DFT results

Calculations on Fe6GaGe in P4/mmm with r2SCAN yield a partial DOS of Fe 3d states at EF per eV and Fe atom of 0.56, a partial DOS of Ga 4s states at EF per eV and Ga atom of 0.040, a partial DOS of Ga 4p states at EF per eV and Ga atom of 0.22, a partial DOS of Ge 4s states at EF per eV and Ge atom of 0.041 and a partial DOS of Ge 4p states at EF per eV and Ge atom of 0.25.
With r2SCAN, we obtain for HfTi5Pd6 in Cmmm, #65 a partial DOS of Hf 5d states at EF per eV and Hf atom of 0.80, a partial DOS of Ti 3d states at EF per eV and Ti atom of 1.22 and a partial DOS of Pd 4d states at EF per eV and Pd atom of 0.27.
Calculations on CeAcSbO2 in I4mm, #107 with r2SCAN yield a partial DOS of Ce 5d states at EF per eV and Ce atom of 0.080, a partial DOS of Ce 4f states at EF per eV and Ce atom of 1.44, a partial DOS of Ac 6d states at EF per eV and Ac atom of 0.089, a partial DOS of Ac 5f states at EF per eV and Ac atom of 0.036, a partial DOS of Sb 5s states at EF per eV and Sb atom of 0.021 and a partial DOS of Sb 5p states at EF per eV and Sb atom of 0.70.
With r2SCAN, we obtain for PdPt2Au9 in P4/mmm, #123 a partial DOS of Pd 4d states at EF per eV and Pd atom of 0.23, a partial DOS of Pt 5d states at EF per eV and Pt atom of 0.31 and a partial DOS of Au 5d states at EF per eV and Au atom of 0.15.
Calculations on LaYCuZn in F-43m with r2SCAN yield a partial DOS of La 5d states at EF per eV and La atom of 0.99, a partial DOS of La 4f states at EF per eV and La atom of 0.11, a partial DOS of Y 4d states at EF per eV and Y atom of 0.77, a partial DOS of Cu 3d states at EF per eV and Cu atom of 0.14 and a partial DOS of Zn 3d states at EF per eV and Zn atom of 0.012.
Calculations on CaAu2Ge in Pnma, #62 with r2SCAN yield a partial DOS of Ca 3d states at EF per eV and Ca atom of 0.37, a partial DOS of Au 5d states at EF per eV and Au atom of 0.12, a partial DOS of Ge 4s states at EF per eV and Ge atom of 0.030 and a partial DOS of Ge 4p states at EF per eV and Ge atom of 0.74.
With r2SCAN, we obtain for La4CoAg in C2/c a partial DOS of La 5d states at EF per eV and La atom of 0.93, a partial DOS of La 4f states at EF per eV and La atom of 0.091, a partial DOS of Co 3d states at EF per eV and Co atom of 0.48 and a partial DOS of Ag 4d states at EF per eV and Ag atom of 0.048.
With r²SCAN+rVV10, we obtain for CdBi2 in I4/mmm a partial DOS of Cd 4d states at EF per eV and Cd atom of 0.005, a partial DOS of Bi 6s states at EF per eV and Bi atom of 0.026 and a partial DOS of Bi 6p states at EF per eV and Bi atom of 0.48.
With r2SCAN, we obtain for TiTaMoRu in P4mm, #99 a partial DOS of Ti 3d states at EF per eV and Ti atom of 0.47, a partial DOS of Ta 5d states at EF per eV and Ta atom of 0.41, a partial DOS of Mo 4d states at EF per eV and Mo atom of 1.27 and a partial DOS of Ru 4d states at EF per eV and Ru atom of 0.49.
With r2SCAN, we obtain for Zn4Ga3 in Immm, #71 a partial DOS of Zn 3d states at EF per eV and Zn atom of 0.011, a partial DOS of Ga 4s states at EF per eV and Ga atom of 0.12 and a partial DOS of Ga 4p states at EF per eV and Ga atom of 0.32.
Calculations on URu2Al10 in Cmcm, #63 with r2SCAN yield a partial DOS of U 6d states at EF per eV and U atom of 0.32, a partial DOS of U 5f states at EF per eV and U atom of 1.58, a partial DOS of Ru 4d states at EF per eV and Ru atom of 0.31 and a partial DOS of Al 3p states at EF per eV and Al atom of 0.16.
Calculations on NbPS in Immm with r2SCAN yield a partial DOS of Nb 4d states at EF per eV and Nb atom of 1.00, a partial DOS of P 3p states at EF per eV and P atom of 0.11 and a partial DOS of S 3p states at EF per eV and S atom of 0.15.
With r2SCAN, we obtain for TaNb2W5 in I4/mmm, #139 a partial DOS of Ta 5d states at EF per eV and Ta atom of 0.31, a partial DOS of Nb 4d states at EF per eV and Nb atom of 0.30 and a partial DOS of W 5d states at EF per eV and W atom of 0.34.
With r2SCAN, we obtain for VFe4Rh in F-43m, #216 a partial DOS of V 3d states at EF per eV and V atom of 2.08, a partial DOS of Fe 3d states at EF per eV and Fe atom of 0.77 and a partial DOS of Rh 4d states at EF per eV and Rh atom of 1.23.
Calculations on V3Mo2Al in P4/mmm with r2SCAN yield a partial DOS of V 3d states at EF per eV and V atom of 0.86, a partial DOS of Mo 4d states at EF per eV and Mo atom of 0.28 and a partial DOS of Al 3p states at EF per eV and Al atom of 0.13.
Calculations on Hf4Ni3Pd in Pmm2, #25 with r2SCAN yield a partial DOS of Hf 5d states at EF per eV and Hf atom of 0.72, a partial DOS of Ni 3d states at EF per eV and Ni atom of 0.23 and a partial DOS of Pd 4d states at EF per eV and Pd atom of 0.099.